{"compound": "CeIrSi", "space_group": "I4₁md", "method": "HSE12s", "calculated band gap [eV]": 0.0}
{"compound": "BeGe₄O₉", "space_group": "P2₁/m", "method": "hybrid DFT (HSE06)", "magnetic moment per atom [μ_B/atom]": 0.0}
{"compound": "Cu₂Cr₃SnS₈", "space_group": "R-3m", "system": "at 300 K", "method": "DFT (r2SCAN)", "remark": "metallic, and in good metals electrons carry most of the heat; the lattice part leaves out scattering by electrons, so may be too high", "κL ∥ a (within one 100 nm grain) [W/m·K]": 4.7, "grain-interior phonon thermal conductivity parallel to b at 100 nm grain size [W/m·K]": 4.7, "lattice thermal conductivity along the c axis within a single 100 nm grain [W/m·K]": 4.5}
{"compound": "K₂ReOCl₅", "space_group": "Pnma", "method": "r²SCAN+rVV10", "band gap pressure coefficient [meV/GPa]": -48.8, "calculated derivative of the band gap with respect to ln V [eV]": 0.95, "calculated aV (lowest direct gap) [eV]": 0.95, "bulk modulus (K) [GPa]": 19.4}